DFT results

## Na6NAs (space group P-6m2)
PBEsol results
unit cell volume (Z = 1): 166.4 Å³

## CHf2N (space group P4/mmm, tetragonal)
r2SCAN results
unit-cell volume: 48.12 Å³
number of formula units Z: 1

## AuCaSbSr (space group F-43m, cubic)
HSE06 results
unit cell volume (16 atoms): 461.2 Å³

## N3TiZr2 (space group P-3m1, trigonal)
PBEsol results
unit cell volume (Z = 1): 65.90 Å³

## L21 AlCu2Zr
PBEsol results
cell volume (16 atoms): 235.1 Å³
volume per atom: 14.69 Å³

## F6KMo (space group Immm, orthorhombic)
r²SCAN+U results
cell volume: 372.0 Å³
number of formula units Z: 2

## Ag3AsCa3P2 (space group P-62m, hexagonal)
WC results
unit cell volume: 179.5 Å³
number of formula units Z: 1

## As4Hf3O2Zr (space group Amm2, orthorhombic)
PBEsol results
cell volume V: 542.0 Å³
number of formula units Z: 2

## Ga4InPSb4 (space group R3m, rhombohedral)
r2SCAN results
unit cell volume (hexagonal axes): 849.8 Å³
number of formula units Z: 3

## CoPd (space group R-3m)
SevenNet-0 (machine-learned potential) results
cell volume (hexagonal axes): 80.76 Å³
number of formula units Z: 3
volume per atom: 13.46 Å³

## HfO8Pb4Ti (space group P-4b2, tetragonal)
HSE06 results
unit-cell volume: 481.3 Å³
number of formula units Z: 2

## Al5Co2Ir2Pt (space group Cm, monoclinic)
r2SCAN results
cell volume (20 atoms): 257.7 Å³

## CGe3Si2 (space group Imm2, orthorhombic)
GFN1-xTB (tight binding) results
unit-cell volume: 233.7 Å³
number of formula units Z: 2

## SnSe2 (space group Fd-3m)
PBE results
volume of the unit cell (Z = 16): 1353 Å³

## O4PtZr (space group I41md, tetragonal)
PBEsol results
volume of the conventional unit cell: 284.3 Å³
number of formula units Z: 4
volume per atom: 11.85 Å³

## Fr2Rb6TeSe3 (space group Fmm2)
MS0 results
volume of the conventional unit cell: 2322 Å³
number of formula units Z: 4

## CsHSn (space group P21/m, monoclinic)
vdW-DF-C09 results
conventional cell volume (Z = 2): 189.9 Å³

## Ir2ZnZr (space group P4/mmm, tetragonal)
PBEsol results
conventional cell volume (Z = 1): 60.93 Å³

## Cl4OTlW (space group C2/m, monoclinic)
r²SCAN+rVV10 results
remark: doubtful: the cells may be in different spin or electronic states, so their differences needn't come from the stated change
unit-cell volume (Z = 2): 318.9 Å³

## SiSn (space group Imm2, orthorhombic)
PBE results
unit cell volume: 237.7 Å³
number of atoms in the cell: 8

## Li2PtS2 (space group Cmc21, orthorhombic)
PBEsol results
cell volume (Z = 4): 319.6 Å³

## Lu3ScCo2 (space group Fd-3m)
PBE results
volume of the conventional unit cell (96 atoms): 1916 Å³

## Ge6Si5Sn (space group C222, orthorhombic)
LDA results
unit-cell volume: 530.9 Å³
number of atoms in the cell: 24

## ClPZn2 (space group P3m1, trigonal)
PBE+D3(BJ) results
volume of the conventional unit cell: 88.00 Å³
number of formula units Z: 1

## Co2GaTa (space group P4/mmm, tetragonal)
SCAN results
unit cell volume: 51.91 Å³
number of formula units Z: 1
volume per atom: 12.98 Å³

## Ni4Os (space group Immm, orthorhombic)
r2SCAN results
volume of the conventional unit cell: 112.3 Å³
number of atoms in the cell: 10

## Al6Cd2InSb3Sr3 (space group P31m, trigonal)
PET-OMAD-S (machine-learned potential) results
conventional cell volume (15 atoms): 407.0 Å³
volume per atom: 27.13 Å³

## CaO4Ti2 (space group I41/a, tetragonal)
r²SCAN+U results
unit cell volume: 353.9 Å³
number of formula units Z: 4
volume per atom: 12.64 Å³

## Cu15Ir (space group P-6m2, hexagonal)
PBEsol results
volume of the conventional unit cell (Z = 1): 185.0 Å³

## S3SeSn2 (space group P3m1, trigonal)
rev-vdW-DF2 results
cell volume (6 atoms): 136.5 Å³
volume per atom: 22.75 Å³

## ClIn (space group P4/nmm, tetragonal)
r²SCAN+rVV10 results
unit-cell volume (Z = 2): 116.8 Å³
volume per atom: 29.19 Å³

## NiRuSiSn (space group Pmn21, orthorhombic)
PBE results
volume of the unit cell (Z = 2): 127.6 Å³
volume per atom: 15.95 Å³